{"compound": "CoPaTe2", "space_group": "P1", "method": "HSE06", "theoretical energy band gap [eV]": 0.97}
{"compound": "(111)-oriented CaPd4Ag surface", "space_group": "F-43m", "system": "outermost layer a half-occupied layer of Ag, subsurface 3 Pd", "method": "r²SCAN", "work function φ [eV]": 4.79}
{"compound": "parawollastonite (CaSiO3)", "space_group": "P21/c", "system": "O vacancy, site 4e at 0.24 0.63 0.01", "method": "r2SCAN with HSE06 band edges", "no. of unpaired e⁻ (charge +2)": 0.00, "no. of unpaired e⁻ (charge 0)": 0.00, "no. of unpaired e⁻ (charge -1)": 1}
{"compound": "(101)-oriented CuNiSbS3 surface", "space_group": "P2_12_12_1", "system": "NM calculation", "method": "r²SCAN", "surface energy per unit area [J/m2]": 0.43}